{"formula": "(01-12)-oriented AlCrF6 surface", "sg": "R-3, No. 148", "case": "F termination above 2 F", "xc": "r2SCAN+U", "moment within spheres of topmost atoms (Cr) [μB]": 2.25}
{"formula": "C6H10ClNO", "sg": "C2/c, No. 15", "xc": "r2SCAN+rVV10", "formation energy [eV/atom]": -0.28}
{"formula": "Y3Rh2PdSn3", "sg": "P-62m, No. 189", "xc": "r²SCAN", "electrons per atom (filled shells, Sn 5s)": 1.3, "band centre from the Fermi level (filled shells, Sn 5s) [eV]": -7.85, "electrons per atom (filled shells, Sn 5p)": 2.8, "band centre from the Fermi level (filled shells, Sn 5p) [eV]": -2.83}
{"formula": "SrPdAgGa2", "sg": "P4/nmm, No. 129", "xc": "r²SCAN", "remark": "metallic, and in good metals electrons carry most of the heat", "bulk over shear modulus": 3.63, "longitudinal sound speed [km/s]": 3.63, "transverse sound speed [km/s]": 1.63, "mean sound speed [km/s]": 1.84, "Debye temperature [K]": 199, "minimum lattice thermal conductivity [W/(m K)]": 0.50}
{"formula": "La8IrGa2", "sg": "C2/m, No. 12", "xc": "r²SCAN", "field gradient Vzz (Ga) [×10²¹ V/m²]": -3.27, "field gradient's asymmetry (Ga)": 0.78, "quadrupole coupling size (Ga) [MHz]": 13.5, "highest NQR line (Ga) [MHz]": 7.43}
{"formula": "Sc5Bi", "sg": "Cmmm, No. 65", "xc": "r²SCAN", "mean Bader charge (Bi) [e]": -2.05}
{"formula": "CoPd6Zn", "sg": "P4/mmm, No. 123", "xc": "r²SCAN", "states at the Fermi level per eV per atom of its element (Co 3d)": 1.00, "states at the Fermi level per eV per atom of its element (Pd 4d)": 0.95, "states at the Fermi level per eV per atom of its element (Zn 3d)": 0.011}
{"formula": "Si", "sg": "P43212", "xc": "r²SCAN", "onset of strong absorption (10 per μm) [eV]": 2.072, "reflectance at 589 nm [%]": 53.34, "refractive index at 589 nm": 6.363, "extinction coefficient at 589 nm": 0.572, "refractive index at 193 nm": 0.921, "extinction coefficient at 193 nm": 2.787, "observed": "Si (Fd-3m): refractive index = 3.45 (infrared)"}